When Rb8Au5Cl (I-4) is calculated with r2SCAN meta-GGA, the resistivity times mean free path along worst axis is 106 ×10⁻¹⁶ Ω m².

We ran r2SCAN meta-GGA on SrZn3Al (I4mm) and found that its resistivity times mean free path along worst axis is 12.7 ×10⁻¹⁶ Ω m².

We ran r2SCAN meta-GGA on SrPd2Sn (R-3m) and found that its resistivity times mean free path along worst axis is 39.5 ×10⁻¹⁶ Ω m².

We ran r2SCAN meta-GGA on Sn4Mg4La3 (Immm, no. 71) and found that its resistivity times mean free path along worst axis is 79.8 ×10⁻¹⁶ Ω m² and its spin polarisation of current is 38 %.

We ran r2SCAN meta-GGA on Sr2RhPdAl4 (Amm2) and found that its resistivity times mean free path along worst axis is 24.5 ×10⁻¹⁶ Ω m².

We ran r2SCAN meta-GGA on Ca4ZnTa3N8 (R-3m) and found that its resistivity times mean free path along worst axis is 30.8 ×10⁻¹⁶ Ω m².

When Mg5Pr4Ge6 (Cmc2_1, no. 36) is calculated with r2SCAN meta-GGA, the resistivity times mean free path along worst axis is 281 ×10⁻¹⁶ Ω m².

When ordered Pd2Sb0.5As0.5 (Cmc2_1, no. 36) is calculated with r2SCAN meta-GGA, the resistivity times mean free path along worst axis is 24.8 ×10⁻¹⁶ Ω m².

We ran r2SCAN meta-GGA on Pt4IrSc5 (P4/mmm, no. 123) and found that its resistivity times mean free path along worst axis is 12.3 ×10⁻¹⁶ Ω m² and its spin polarisation of current is 7 %.

When Hf2Ni2Rh4C (I4/mmm) is calculated with r2SCAN meta-GGA, the resistivity times mean free path along worst axis is 366 ×10⁻¹⁶ Ω m².

When Nb5O9 (P-1, no. 2) is calculated with r2SCAN meta-GGA, the resistivity times mean free path along worst axis is 126 ×10⁻¹⁶ Ω m² and the spin polarisation of current is 66 %.

When Ag5LaCa4 (P4/mmm, no. 123) is calculated with r2SCAN meta-GGA, the resistivity times mean free path along worst axis is 19.2 ×10⁻¹⁶ Ω m².

We ran r2SCAN meta-GGA on ZnZr3Hf2 (P4/mmm, no. 123) and found that its resistivity times mean free path along worst axis is 16.8 ×10⁻¹⁶ Ω m².

We ran r2SCAN meta-GGA on EuNbO3 (Imma) and found that its resistivity times mean free path along worst axis is 15.0 ×10⁻¹⁶ Ω m² and its spin polarisation of current is -21 %.

We ran r2SCAN meta-GGA on Ti5Al (P-62m) and found that its resistivity times mean free path along worst axis is 18.8 ×10⁻¹⁶ Ω m².

We ran r2SCAN meta-GGA on PtPdB (Fdd2, no. 43) and found that its resistivity times mean free path along worst axis is 25.2 ×10⁻¹⁶ Ω m².

When ordered CaPd2Sb0.5As1.5 (P-4m2, no. 115) is calculated with r2SCAN meta-GGA, the resistivity times mean free path along worst axis is 19.0 ×10⁻¹⁶ Ω m².

When PdRh3Sr2As4 (P-4m2, no. 115) is calculated with r2SCAN meta-GGA, the resistivity times mean free path along worst axis is 36.2 ×10⁻¹⁶ Ω m².

When GdB2C2 (P4/mbm) is calculated with r2SCAN meta-GGA, the resistivity times mean free path along worst axis is 20.4 ×10⁻¹⁶ Ω m².

When WHfSi (Pnma, no. 62) is calculated with r2SCAN meta-GGA, the resistivity times mean free path along worst axis is 28.2 ×10⁻¹⁶ Ω m².

We ran r2SCAN meta-GGA on Hf5ZrRu6 (Cmmm) and found that its resistivity times mean free path along worst axis is 25.1 ×10⁻¹⁶ Ω m².

When Al2Cu4Y3 (C2/m, no. 12) is calculated with r2SCAN meta-GGA, the resistivity times mean free path along worst axis is 23.9 ×10⁻¹⁶ Ω m².

When Au2Pd3 (P2_1/m, no. 11) is calculated with r2SCAN meta-GGA, the resistivity times mean free path along worst axis is 15.8 ×10⁻¹⁶ Ω m² and the spin polarisation of current is 28 %.

When AgRuLa3 (P-1, no. 2) is calculated with r2SCAN meta-GGA, the resistivity times mean free path along worst axis is 34.3 ×10⁻¹⁶ Ω m².

We ran r2SCAN meta-GGA on Sn2Ga2Y5 (Cmce, no. 64) and found that its resistivity times mean free path along worst axis is 45.3 ×10⁻¹⁶ Ω m².

When Zn4CuPt2 (P2_1/c, no. 14) is calculated with r2SCAN meta-GGA, the resistivity times mean free path along worst axis is 20.3 ×10⁻¹⁶ Ω m².

We ran r²SCAN+rVV10 on SrInBi (Pnma) and found that its resistivity times mean free path along worst axis is 183 ×10⁻¹⁶ Ω m².

We ran r2SCAN meta-GGA on Ga2ZnMg6 (Immm, no. 71) and found that its resistivity times mean free path along worst axis is 16.6 ×10⁻¹⁶ Ω m².

When CuNiZr (I4mm, no. 107) is calculated with r2SCAN meta-GGA, the resistivity times mean free path along worst axis is 16.9 ×10⁻¹⁶ Ω m².

We ran r2SCAN meta-GGA on Sc2Ni2Zn3 (C2/m) and found that its resistivity times mean free path along worst axis is 24.3 ×10⁻¹⁶ Ω m².

When ordered VW0.75Mo0.25 (Pmmm, no. 47) is calculated with r2SCAN meta-GGA, the resistivity times mean free path along worst axis is 7.72 ×10⁻¹⁶ Ω m².

We ran r2SCAN meta-GGA on Y5PdGa2 (Pbam) and found that its resistivity times mean free path along worst axis is 71.6 ×10⁻¹⁶ Ω m².